According to PBEsol, ordered CuSn0.5Ge0.5Te2 (space group No. 121) has a cell volume of 476.4 Å³ and a number of atoms in the cell of 16. According to r2SCAN, ZrNbGa4 (space group No. 191) has a cell volume (Z = 1) of 100.1 Å³. According to r2SCAN, ordered TiNI0.5Cl0.5 (space group No. 25) has a cell volume (6 atoms) of 116.5 Å³. At the PET-OMat-S (machine-learned potential) level, Ba4CaSc3Sb4 (space group No. 121) shows a cell volume of 831.1 Å³ and a number of atoms in the cell of 24. According to PET-OMAD-S (machine-learned potential), Ba2AgSb (space group No. 225) has a cell volume of 549.8 Å³, a number of atoms in the cell of 16 and a volume per atom of 34.36 Å³. At the PBE level, W3Mo2 (space group No. 12) shows a cell volume of 160.7 Å³, a number of formula units Z of 2 and a volume per atom of 16.07 Å³. At the LDA level, Ti4H3F5 (space group No. 215) shows a cell volume of 109.9 Å³, a number of atoms in the cell of 12 and a volume per atom of 9.157 Å³. At the PBE+D3 level, monoclinic Ga2S3 (space group Cc) shows a cell volume (20 atoms) of 427.4 Å³ and a volume per atom of 21.37 Å³. At the Stillinger-Weber (force field) level, Zn6SSe5 (space group No. 156) shows a cell volume of 267.6 Å³ and a number of atoms in the cell of 12. At the r2SCAN level, Na7EuBe8SiO4(AsO4)7 (space group P1) shows a cell volume (Z = 1) of 681.5 Å³. According to r2SCAN+rVV10, MgSiTeO5 (space group Cmcm) has a cell volume (Z = 4) of 414.1 Å³ and a volume per atom of 12.94 Å³. According to HSE06, CaZn2GaSi (space group No. 119) has a cell volume (Z = 2) of 186.6 Å³.